First-principles data

monoclinic La₄CTe₂S in P2/m
functional: r²SCAN+rVV10
plasma frequency: 2.38 eV
RMS Fermi velocity: 3.98 ×10⁵ m/s
product of electrical resistivity ρ and carrier mean free path λ: 37.8 ×10⁻¹⁶ Ω m²
lowest plasma frequency ω_p: 1.64 eV
max. plasma freq.: 2.89 eV
figure of merit ρλ along the optimal transport axis: 25.5 ×10⁻¹⁶ Ω m²

C15H6CuN7S in Pmn21
functional: r²SCAN+rVV10
energy above hull (E_hull): 350 meV/atom
cohesive energy E_c: 5.47 eV atom⁻¹
crystallographic density D_x: 1.74 g cm⁻³